Calculated properties

Task: estimate the PET-OMat-S (machine-learned potential) result for BaCdSb2 in I4/mmm.
Answer: volume of the unit cell 526.6 Å³ and number of atoms in the cell 16

Q: What does PBE+D3 give for Ba<sub>3</sub>Bi<sub>2</sub>TeO<sub>9</sub> in No. 165?
A: The conventional cell volume (30 atoms) is 497.1 Å³ and the volume per atom is 16.57 Å³.

Task: estimate the r²SCAN result for ZnBe4PoTe4 in R3m.
Answer: unit-cell volume (hexagonal axes) 730.2 Å³ and number of formula units Z 3

Task: estimate the PET-OMat-S (machine-learned potential) result for CuNb in No. 221.
Answer: unit-cell volume 30.69 Å³, number of formula units Z 1 and volume per atom 15.35 Å³

Q: What does MACE-MPA-0 (machine-learned potential) give for HfTiGe2O8 in I-42m?
A: The cell volume V is 254.6 Å³ and the number of formula units Z is 2.

Q: What does GGA-PBEsol give for GeSc<sub>2</sub>Te<sub>4</sub> in No. 119?
A: The unit cell volume (14 atoms) is 392.3 Å³.

Task: estimate the r²SCAN result for Ca<sub>4</sub>ReN<sub>5</sub> in No. 79.
Answer: unit cell volume 276.6 Å³, number of formula units Z 2 and volume per atom 13.83 Å³

Task: estimate the PET-MAD-S 1.6 (machine-learned potential) result for Cu3Au-type Pd<sub>3</sub>Sn.
Answer: cell volume V (Z = 1) 64.22 Å³

Task: estimate the r²SCANh result for Sr<sub>2</sub>WO<sub>5</sub> in No. 62.
Answer: unit-cell volume (32 atoms) 435.2 Å³

Q: What does GGA-PBE give for PbSiGe2 in Pmm2?
A: The unit-cell volume (Z = 1) is 108.8 Å³ and the volume per atom is 27.21 Å³.

Task: estimate the r²SCAN result for KAg<sub>4</sub>Br<sub>5</sub> in No. 82.
Answer: unit cell volume (20 atoms) 664.6 Å³

Q: What does r²SCAN+rVV10 give for ScAlP in No. 129?
A: The unit cell volume is 1383 Å³, the number of atoms in the cell is 78 and the volume per atom is 17.73 Å³.

Task: estimate the GGA-PBEsol result for chalcopyrite CuInSe<sub>2</sub>.
Answer: volume of the conventional unit cell (Z = 4) 386.1 Å³

Q: What does r²SCAN give for LiBa<sub>2</sub>OsN<sub>4</sub> in No. 11?
A: The unit cell volume is 275.2 Å³, the number of formula units Z is 2 and the volume per atom is 17.20 Å³.

Q: What does r²SCAN give for Y<sub>3</sub>Au<sub>7</sub>Sn<sub>3</sub> in No. 176?
A: The cell volume is 552.8 Å³ and the number of atoms in the cell is 26.

Q: What does GGA-PBEsol give for SnSi<sub>5</sub>C<sub>6</sub> in No. 1?
A: The conventional cell volume (Z = 1) is 138.9 Å³.